{"compound": "ordered Mg₀.₂₅Cd₀.₂₅Zn₀.₅Se", "space_group": "P4̄2m", "method": "DFT-PBEsol", "bulk modulus B_0 [GPa]": 57}
{"compound": "PdAu₃", "space_group": "I4/mmm", "method": "DFT-r2SCAN", "bulk modulus B_0 [GPa]": 161}
{"compound": "Zr₃Ir₇Si₄", "space_group": "C2/m", "method": "DFT-r2SCAN", "bulk modulus B_0 [GPa]": 249}
{"compound": "Ca₂NiPt₄Ga₃", "space_group": "P4̄m2", "method": "DFT-r2SCAN", "bulk modulus B_0 [GPa]": 123}
{"compound": "CsEuS₂", "space_group": "R3̄m", "method": "r²SCAN+rVV10", "bulk modulus B_0 [GPa]": 40}
{"compound": "AgInPb₅", "space_group": "P4/mmm", "method": "DFT-PBEsol", "bulk modulus B_0 [GPa]": 44}
{"compound": "Rh₂CoSi", "space_group": "I4/mmm", "method": "DFT-PBEsol", "bulk modulus B_0 [GPa]": 253}
{"compound": "InGaAlSb₃", "space_group": "Cm", "method": "DFT-PBEsol", "bulk modulus B_0 [GPa]": 49}
{"compound": "C₁₄H₂₂Cd₂N₆O₁₂", "space_group": "P1̄", "method": "r²SCAN+rVV10", "bulk modulus B_0 [GPa]": 21}
{"compound": "CoTiV₄O₁₂", "space_group": "C2", "method": "r²SCAN+U", "bulk modulus B_0 [GPa]": 56}
{"compound": "SrZr(AsO₄)₂", "space_group": "P3̄m1", "method": "DFT-r2SCAN", "bulk modulus B_0 [GPa]": 74}
{"compound": "ScCoGa₅", "space_group": "P4/mmm", "method": "DFT-r2SCAN", "bulk modulus B_0 [GPa]": 105}
{"compound": "RhZnGa₄", "space_group": "I4/mcm", "method": "DFT-r2SCAN", "bulk modulus B_0 [GPa]": 101}
{"compound": "LaY2Cd3", "space_group": "P-3m1", "method": "PET-MAD-S 1.6 (machine-learned potential)", "bulk modulus B_0 [GPa]": 57}
{"compound": "BAl₄Sb₅", "space_group": "I4̄", "method": "MACE-MPA-0 (machine-learned potential)", "bulk modulus B_0 [GPa]": 58}
{"compound": "Ba₄Cu₃O₆(CO₃)", "space_group": "Imm2", "method": "r²SCAN+U", "bulk modulus B_0 [GPa]": 100}
{"compound": "Sr₃Mg₂", "space_group": "P4/mbm", "method": "DFT-r2SCAN", "bulk modulus B_0 [GPa]": 18}
{"compound": "YInF₆", "space_group": "R3̄", "method": "PET-MAD-S 1.6 (machine-learned potential)", "bulk modulus B_0 [GPa]": 12}
{"compound": "SiP", "space_group": "R-3m", "method": "vdW-DF-C09", "bulk modulus B_0 [GPa]": 44}
{"compound": "TiTa₂Fe₈Al", "space_group": "P3m1", "method": "DFT-r2SCAN", "bulk modulus B_0 [GPa]": 162}
{"compound": "YSc₂Zr₃N₆", "space_group": "C2/m", "method": "DFT-r2SCAN", "bulk modulus B_0 [GPa]": 228}
{"compound": "ScHf5", "space_group": "P-62m", "method": "DFT-r2SCAN", "bulk modulus B_0 [GPa]": 100}
{"compound": "YNiSn", "space_group": "Pnma", "method": "DFT-r2SCAN", "bulk modulus B_0 [GPa]": 97}
{"compound": "Hf₂CSb", "space_group": "P6₃/mmc", "method": "DFT-HSE06", "bulk modulus B_0 [GPa]": 157}